{"formula": "V2S", "sg": "P4/nmm", "xc": "PBEsol+DMFT", "Sommerfeld coefficient [mJ/(mol K²)]": 7.041}
{"formula": "Rh4Zn3Sn", "sg": "P4/mmm", "case": "element: Zn", "xc": "PBEsol, harmonic, at constant volume", "constant-volume heat capacity at 298 K (PBEsol, harmonic approximation) [J/(mol K)]": 188.0}
{"formula": "ThAg2", "sg": "P6/mmm", "xc": "DFT-r2SCAN", "energy above the convex hull [meV atom⁻¹]": 0.0, "cohesive energy (E_coh) [eV per atom]": 4.05, "total DOS at the Fermi energy [per eV per atom]": 0.46, "unrenormalized Sommerfeld coefficient γ_0 [mJ/(mol K²)]": 3.24, "ρ_calc [g/cm3]": 10.83, "formation energy per atom including spin-orbit coupling [eV per atom]": -0.156}
{"formula": "SrNbO3", "sg": "Pnma", "xc": "PBEsol+DMFT", "Sommerfeld coefficient [mJ/(mol K²)]": 5.170}
{"formula": "Sr2LaNbN4", "sg": "Pmn21", "xc": "DFT-r2SCAN", "vibrational entropy S_vib at T = 50 K [J/(mol K)]": 20.8, "vibrational entropy S_vib at T = 100 K [J/(mol K)]": 62.4, "vibrational entropy S_vib at T = 200 K [J/(mol K)]": 138.4, "vibrational entropy S_vib at T = 298 K [J/(mol K)]": 198.4, "vibrational entropy S_vib at T = 600 K [J/(mol K)]": 322.4, "vibrational entropy S_vib at T = 1000 K [J/(mol K)]": 420.8}
{"formula": "Sr2Ca2Bi2O", "sg": "I4/mmm", "xc": "r2SCAN+rVV10", "Cv (T = 50 K) [J/(mol K)]": 70.7, "Cv (T = 100 K) [J/(mol K)]": 123.2, "Cv (T = 200 K) [J/(mol K)]": 156.8, "Cv (T = 298 K) [J/(mol K)]": 165.9, "Cv (T = 600 K) [J/(mol K)]": 172.2, "Cv (T = 1000 K) [J/(mol K)]": 173.6}
{"formula": "AgNi2InSb", "sg": "P3m1", "xc": "PBEsol+DMFT", "Sommerfeld coefficient [mJ/(mol K²)]": 5.180}
{"formula": "Cs2RhSe2", "sg": "Immm", "xc": "r2SCAN+rVV10", "energy above the convex hull [meV atom⁻¹]": 41, "cohesive energy (E_coh) [eV per atom]": 3.49, "total DOS at the Fermi energy [per eV per atom]": 0.19, "unrenormalized Sommerfeld coefficient γ_0 [mJ/(mol K²)]": 2.20, "ρ_calc [g/cm3]": 5.55}
{"formula": "Ca5Sn2", "sg": "Ibam", "xc": "DFT-r2SCAN", "energy above the convex hull [meV atom⁻¹]": 58, "cohesive energy (E_coh) [eV per atom]": 3.02, "total DOS at the Fermi energy [per eV per atom]": 0.05, "unrenormalized Sommerfeld coefficient γ_0 [mJ/(mol K²)]": 0.91, "ρ_calc [g/cm3]": 3.23, "formation energy per atom including spin-orbit coupling [eV per atom]": -0.599}
{"formula": "Tl2Ra2Ca2Cu3O10", "sg": "Imm2", "xc": "DFT-r2SCAN", "cohesive energy (E_coh) [eV per atom]": 4.42, "total DOS at the Fermi energy [per eV per atom]": 0.10, "unrenormalized Sommerfeld coefficient γ_0 [mJ/(mol K²)]": 4.6, "ρ_calc [g/cm3]": 7.74, "formation energy per atom including spin-orbit coupling [eV per atom]": -1.715}
{"formula": "SrRhZnSn2", "sg": "P4/nmm", "xc": "DFT-r2SCAN", "energy above the convex hull [meV atom⁻¹]": 40, "cohesive energy (E_coh) [eV per atom]": 3.61, "total DOS at the Fermi energy [per eV per atom]": 0.41, "unrenormalized Sommerfeld coefficient γ_0 [mJ/(mol K²)]": 4.85, "ρ_calc [g/cm3]": 7.04, "formation energy per atom including spin-orbit coupling [eV per atom]": -0.559}
{"formula": "Ti3Pd2PtIn3", "sg": "P-62m", "case": "[0001] axis strained by +3.6%, remaining dimensions unchanged", "xc": "PBEsol+DMFT", "Sommerfeld coefficient [mJ/(mol K²)]": 27.801}
{"formula": "Y2SnSi", "sg": "Amm2", "xc": "DFT-r2SCAN", "energy above the convex hull [meV atom⁻¹]": 60, "cohesive energy (E_coh) [eV per atom]": 4.86, "total DOS at the Fermi energy [per eV per atom]": 0.46, "unrenormalized Sommerfeld coefficient γ_0 [mJ/(mol K²)]": 4.32, "ρ_calc [g/cm3]": 5.46, "formation energy per atom including spin-orbit coupling [eV per atom]": -0.818}
{"formula": "V8CrW3", "sg": "C2/m", "xc": "PBEsol+DMFT", "Sommerfeld coefficient [mJ/(mol K²)]": 38.54}
{"formula": "Ta2NbIr", "sg": "Ama2", "xc": "DFT-r2SCAN", "energy above the convex hull [meV atom⁻¹]": 0.0, "cohesive energy (E_coh) [eV per atom]": 7.89, "total DOS at the Fermi energy [per eV per atom]": 0.37, "unrenormalized Sommerfeld coefficient γ_0 [mJ/(mol K²)]": 3.44, "ρ_calc [g/cm3]": 15.79, "formation energy per atom including spin-orbit coupling [eV per atom]": -0.547}
{"formula": "GaAlSe3", "sg": "R32", "xc": "PET-OMAD-S (machine-learned potential)", "lowest Γ-point phonon frequency excluding acoustic modes (imaginary reported as negative) [cm⁻¹]": 68.21, "average linear thermal expansion coefficient at 300 K [×10⁻⁶ K⁻¹]": 12.04, "mean Gruneisen parameter ⟨γ⟩ (300 K)": 1.454, "molar heat capacity at constant pressure and 300 K [J/(mol K)]": 119.25, "S(298.15 K) [J/(mol K)]": 171.20}